First-principles data

Calculations on rorisite (CaClF) (P4/nmm) with r²SCAN yield a conventional cell volume of 102.8 Å³ and a number of formula units Z of 2.
With PET-OMat-S (machine-learned potential), we obtain for rhombohedral chromium iron oxide (CrFe3O6) (R3) a unit cell volume (hexagonal axes) of 315.6 Å³ and a number of atoms in the cell of 30.
With r²SCAN, we obtain for rhombohedral mercury tantalum oxide (Hg3Ta4O12) (R3m) a volume of the conventional unit cell (hexagonal axes) of 880.1 Å³, a number of atoms in the cell of 57 and a volume per atom of 15.44 Å³.
Calculations on orthorhombic AuAlTeSe (Pmm2) with PET-OMAD-S+D3(BJ) (machine-learned potential) yield a cell volume of 89.17 Å³ and a number of atoms in the cell of 4.
With PBE, we obtain for WSi2 (Fddd) a conventional cell volume of 759.1 Å³ and a number of atoms in the cell of 48.
With r²SCAN, we obtain for orthorhombic titanium tin silicide (Ti2SnSi3) (Pmmn) a cell volume V (12 atoms) of 193.6 Å³.
Calculations on L12-ordered CoNi3 with HSE06 yield a unit-cell volume (Z = 1) of 44.26 Å³.
With optB88-vdW, we obtain for SrZnSn (P63/mmc) a cell volume of 169.0 Å³ and a number of formula units Z of 2.
With PET-MAD-S 1.6 (machine-learned potential), we obtain for hexagonal intermetallic Be5Hf (P6/mmm) a unit-cell volume of 60.67 Å³, a number of formula units Z of 1 and a volume per atom of 10.11 Å³.
Calculations on triclinic MgZr(PO4)2·4H2O (P-1) with r²SCAN+rVV10 yield a cell volume V of 458.9 Å³ and a number of atoms in the cell of 48.
Calculations on tetragonal manganese nickel gold nitride (MnNi2AuN) (P4/mmm) with r²SCAN yield a unit-cell volume of 58.00 Å³, a number of formula units Z of 1 and a volume per atom of 11.60 Å³.
With r²SCAN+rVV10, we obtain for orthorhombic HgZn2SeS2 (Cmc2_1) a unit cell volume of 531.6 Å³ and a number of atoms in the cell of 24.
Calculations on rhombohedral Pb4ZnSe2Te3 (R3m) with MACE-MPA-0 (machine-learned potential) yield a cell volume (hexagonal axes, 30 atoms) of 960.4 Å³.
With r²SCAN+rVV10, we obtain for orthorhombic Cs2Ag2GeS4 (Fddd) a volume of the unit cell of 2050 Å³ and a number of formula units Z of 8.
With r²SCAN+U, we obtain for beta-LVOP a volume of the unit cell of 335.0 Å³, a number of atoms in the cell of 32 and a volume per atom of 10.47 Å³.
With r²SCAN+rVV10, we obtain for monoclinic manganese indium chromium sulfide (Mn2InCrS6) (C2/c) a unit cell volume (Z = 8) of 1590 Å³ and a volume per atom of 19.87 Å³.